Simulation summary

formula  space group  theory  cell volume per atom [Å³/atom]
scandium ruthenium silicide (Sc2RuSi2)  C2/m, monoclinic  r²SCAN  17